First-principles data

According to r2SCAN+rVV10 with HSE06 band edges, Mn on Mg's site in MgCdTe2 (space group P-4m2) (remark: further charges may be stable) has a unpaired electrons (charge 0) of 5.

According to r2SCAN+U+rVV10, Cs2MnCl5 (space group I4mm) has an energy above hull of 25 meV/atom and a density of 3.17 g/cm³.

According to hybrid DFT (HSE06), Sc$_{3}$Au$_{2}$Cu(101) surface (space group P4/mmm) (thickness t = 6.3 Å) has a density of states within about 0.2 eV of the Fermi level of 0.468 states/eV per atom.

According to hybrid DFT (HSE06), Sr$_{4}$Mg$_{4}$SnSb$_{3}$ (space group Pm) has a calculated band gap of 0.00 eV.